First-principles data

In1 Pt2 Rh1 Sn2 Y3 (space group Amm2, orthorhombic) by r2SCAN meta-GGA -> cell volume per atom 21 Å3/atom
La6 Pt13 Zn4 (space group Im-3m, cubic) by r2SCAN meta-GGA -> Re(ε) at 633 nm 0.28, imaginary part of the dielectric constant at a wavelength of 633 nm 17
Al4 C1 N2 O1 (space group Pmn21, orthorhombic) by G0W0 from r2SCAN -> computed G0W0+SOC direct band gap 5.58 eV, computed difference between the direct and fundamental band gaps (G0W0+SOC) 0.34 eV
C13H12N4O2 (space group P21/m) by r2SCAN+rVV10 -> energy above the ground-state hull 278 meV/atom, E_coh 5.02 eV/atom, mass density 1.47 g cm⁻³
Au2 F6 Pt1 (space group P21/c, monoclinic) by HSE06 with spin–orbit coupling -> intrinsic Seebeck coefficient at 900 K with DOS scattering 125 uV/K
TaPt3Se8 (space group C2/m), -0.8% uniaxial strain along [001] by r2SCAN+D3(BJ) -> lattice parameter a 23.74 Å, lattice parameter b 3.683 Å, length of lattice vector c 6.313 Å, mass density 8.738 g cm⁻³, mean nearest-neighbour (NN) spacing 2.524 Å, shortest Ta–X distance (X in the first shell) 2.565 Å
Ca3Ag2Au4 (space group C2/m) by r2SCAN meta-GGA -> bulk elastic modulus 63 GPa
tellurium (Te) (space group P3121, trigonal), -1% strain applied along the [0001] axis by PBEsol+D3 (remark: doubtful: it relaxed to a cell whose proportions differ from the given one's by over 8%) -> lowest optical phonon frequency at Γ (imaginary shown as negative) 83.63 cm-1